{"compound": "Sn2Co2Cu2AuAg", "space_group": "Pmmm, #47", "system": "2/2 superlattice", "method": "DFT (r2SCAN)", "remark": "doubtful: the cells may be in different spin or electronic states, so their differences needn't come from the stated change", "mean distance from Au to its 12 nearest neighbours [Å]": 2.815}